Calculated properties

| crystal | space group | system | theory | result |
|---|---|---|---|---|
| Sn₄InBa | Immm, orthorhombic | - | r2SCAN meta-GGA | electronic density of states near the Fermi level (within about 0.2 eV) 0.346 states/eV per atom |
| Rh₂Ru₇ | P3̄1m, trigonal | - | optB88-vdW | electronic density of states near the Fermi level (within about 0.2 eV) 1.074 states/eV per atom |
| ZnPtSb | F-43m | - | DFT-LDA | electronic density of states near the Fermi level (within about 0.2 eV) 0.342 states/eV per atom; avg. Fermi velocity v_F 9.240 10⁵ m/s |
| MnFe2Co3 | P4/mmm | - | vdW-DF-C09 | electronic density of states near the Fermi level (within about 0.2 eV) 0.569 states/eV per atom; spin polarization near E_F 14.54 %; maximum local spin moment 2.906 Bohr magnetons |
| ordered W₀.₅Mo₀.₅Ge₂ | P4/mmm, tetragonal | (110) facet, 7.0 Å thick | vdW-DF3-opt1 | electronic density of states near the Fermi level (within about 0.2 eV) 0.764 states/eV per atom |
| AgRu | Pm3̄m, cubic | - | MS2 | electronic density of states near the Fermi level (within about 0.2 eV) 1.419 states/eV per atom; avg. Fermi velocity v_F 3.765 10⁵ m/s |
| In₂AuBaGe | I4mm, tetragonal | (100) facet, 4.7 Å thick | r²SCAN+SOC | electronic density of states near the Fermi level (within about 0.2 eV) 0.496 states/eV per atom |
| Ni₂SrGe₂ | I4/mmm, tetragonal | - | r2SCAN meta-GGA | electronic density of states near the Fermi level (within about 0.2 eV) 0.587 states/eV per atom; free-carrier plasma energy averaged over all directions 5.181 eV; ab-plane unscreened plasma frequency 5.427 eV; c-axis Drude plasma frequency 4.649 eV; (ρλ)_avg over directions 10.39 10⁻¹⁶ Ω m²; bulk resistivity × MFP, basal plane 9.125 10⁻¹⁶ Ω m² |